Simulation summary

Calculations on TaBSe (P-3m1) with r2SCAN, intrinsic part, bands filled at 300 K yield a spin Hall conductivity in r2SCAN of -249 ħ/e S/cm and a spin Hall conductivity in r2SCAN with the spin along its own flow of 367 ħ/e S/cm.